{"formula": "Ba2SeCl2", "sg": "P-4m2", "xc": "r2SCAN+rVV10", "unit-cell volume (5 atoms) [Å³]": 167.1}
{"formula": "BeZrIrAl", "sg": "F-43m", "xc": "r2SCAN", "unit-cell volume (16 atoms) [Å³]": 238.7, "volume per atom [Å³]": 14.92}
{"formula": "SnSi5Ge6", "sg": "Pm", "xc": "PBE", "unit-cell volume (12 atoms) [Å³]": 277.1}
{"formula": "LiFeAsO4", "sg": "I-4", "xc": "PET-OMat-S (machine-learned potential)", "unit-cell volume (14 atoms) [Å³]": 194.1}